Simulation summary

Q: What does r2SCAN+rVV10 give for strontium bismuth telluride (Sr4BiTe3) (Pm-3m)?
A: The net spin moment (with spin-orbit coupling) is 0.06 μB per formula unit.

Q: What does r²SCAN give for copper iridium sulfide (CuIr5S8) (F-43m)?
A: The net spin moment (with spin-orbit coupling) is 1.77 μB per formula unit.

Task: estimate the r2SCAN+U result for Tl2Pu3TeO12 (P-1).
Answer: net spin moment (with spin-orbit coupling) 7.61 μB per formula unit

Q: What does r2SCAN+U give for CaW3O9 (P21/m)?
A: The net spin moment (with spin-orbit coupling) is 1.91 μB per formula unit.

Q: What does r²SCAN give for the Ti-Nb-Au compound Ti3Nb3Au (P-1)?
A: The net spin moment (with spin-orbit coupling) is 0.67 μB per formula unit.

Q: What does r²SCAN give for the Ti-Ta-Al compound Ti9Ta4Al11 (Cmmm)?
A: The net spin moment (with spin-orbit coupling) is 2.05 μB per formula unit.

Task: estimate the r²SCAN result for lanthanum iridium silicide (La4IrSi3) (Pmm2).
Answer: net spin moment (with spin-orbit coupling) 1.06 μB per formula unit

Q: What does r²SCAN give for Rb2TiOs3O12 (C2)?
A: The net spin moment (with spin-orbit coupling) is 1.00 μB per formula unit.

Q: What does r²SCAN give for the Y-Rh-Au compound Y6Rh2Au (Immm)?
A: The net spin moment (with spin-orbit coupling) is 0.48 μB per formula unit.

Task: estimate the r²SCAN result for Ba8Mg2Au (C2/m).
Answer: net spin moment (with spin-orbit coupling) 1.52 μB per formula unit

Q: What does r2SCAN+rVV10 give for Ba7SbS5 (Cmcm)?
A: The net spin moment (with spin-orbit coupling) is 0.94 μB per formula unit.

Q: What does r²SCAN give for the Y-Sn compound YSn (Cmcm)?
A: The net spin moment (with spin-orbit coupling) is 0.08 μB per formula unit.

Q: What does r²SCAN give for Tl4Cu3F10 (I4/mmm)?
A: The net spin moment (with spin-orbit coupling) is 2.99 μB per formula unit.

Q: What does r²SCAN give for nickel platinum boride (Ni21Pt2B6) (Fm-3m)?
A: The net spin moment (with spin-orbit coupling) is 2.81 μB per formula unit.

Q: What does r²SCAN give for titanium tantalum carbide (TiTaC) (P3m1)?
A: The net spin moment (with spin-orbit coupling) is 0.45 μB per formula unit.

Q: What does r²SCAN give for cesium thorium plutonium oxide (Cs2ThPu3O12) (C2/m)?
A: The net spin moment (with spin-orbit coupling) is 5.62 μB per formula unit.

Task: estimate the r²SCAN result for Y3PtZn3 (Imm2).
Answer: net spin moment (with spin-orbit coupling) 0.38 μB per formula unit

Q: What does r²SCAN give for scandium nickel antimonide (Sc5Ni2Sb) (I4/mcm)?
A: The net spin moment (with spin-orbit coupling) is 0.29 μB per formula unit.

Task: estimate the r²SCAN result for the V-W-Ru compound V3WRu2 (P4/mmm).
Answer: net spin moment (with spin-orbit coupling) 0.81 μB per formula unit

Q: What does r2SCAN+U give for SnW3(PO4)6 (P1)?
A: The net spin moment (with spin-orbit coupling) is 3.86 μB per formula unit.